Simulation summary

LDA predicts that Fe₃Co₂Pd [P4/mmm, No. 123] (remark: another spin order may be lower) has a magnetic moment per formula unit of 12.00 μB.